Cs$_{2}$ZnTiO$_{4}$ (P2$_{1}$); DFT (r2SCAN); ion-clamped dielectric constant (r²SCAN) 3.38
weberite-type Na$_{2}$Te$_{2}$O$_{7}$; DFT (r2SCAN); ion-clamped dielectric constant (r²SCAN) 3.51
CuMg2ScTe4 (I-42m); DFT (r2SCAN); ion-clamped dielectric constant (r²SCAN) 6.73
SbAsO$_{4}$ (P2$_{1}$/m); DFT (r2SCAN); ion-clamped dielectric constant (r²SCAN) 3.91